{"formula": "Fm-3m Co(111) on Pnnm OsSb2(110), fit 3", "xc": "r2SCAN+rVV10 with HSE06 band edges", "remark": "this method failed a lab check: a barrier's change between two metals on one substrate", "n-type Schottky barrier [eV]": -0.0252, "p-type Schottky barrier [eV]": 0.910}
{"formula": "CaLaCo4B4", "sg": "P4/mmm", "case": "dilute Si solute", "xc": "r²SCAN", "remark": "it replaces B", "enthalpy of solution at saturation [eV]": 0.44, "solute relaxation volume [Å³ per solute atom]": 4.0}
{"formula": "Co5Ir", "sg": "Amm2", "xc": "PBEsol", "spin-resolved e-ph coupling parameter λ (minority spin)": 0.51, "λtr (minority spin)": 0.54}
{"formula": "Y₄ZnIn", "sg": "P4/mmm", "xc": "r²SCAN", "second-order elastic constant C11 [GPa]": 92.5, "second-order elastic constant C12 [GPa]": 27.0, "second-order elastic constant C13 [GPa]": 40.8, "second-order elastic constant C33 [GPa]": 72.9, "second-order elastic constant C44 [GPa]": 48.9, "second-order elastic constant C66 [GPa]": 38.5}
{"formula": "InTa₂S₆", "sg": "P3̄m1", "xc": "r²SCAN", "400–700 nm absorption cross section per volume of a sphere in water in the small-particle limit [μm²/μm³]": 14, "700–1350 nm absorption cross section per volume of a sphere in water in the small-particle limit [μm²/μm³]": 4.9}
{"formula": "Pd₆Ge₂P", "sg": "P6̄2m", "xc": "r²SCAN", "zz component of the Ge electric-field-gradient tensor in its principal axis system [×10²¹ V/m²]": 7.05, "asymmetry parameter of the electric field gradient at Ge": 0.00, "modulus of the germanium nuclear quadrupole coupling e²Qq/h [MHz]": 33.4, "highest-frequency Ge NQR line [MHz]": 5.57, "zz component of the P electric-field-gradient tensor in its principal axis system [×10²¹ V/m²]": -1.21, "asymmetry parameter of the electric field gradient at P": 0.00}
{"formula": "CaInSn", "sg": "P6₃/mmc", "case": "at 1 GPa", "xc": "HSE06", "DOS within ~0.2 eV of EF [states/eV per atom]": 0.260}
{"formula": "CsAgSiF₆", "sg": "P312", "xc": "HSE06", "calculated minimum vertical gap between the valence and conduction bands [eV]": 5.45, "calculated SOC-corrected band gap [eV]": 5.31, "calculated spin-orbit-corrected direct band-gap energy [eV]": 5.31}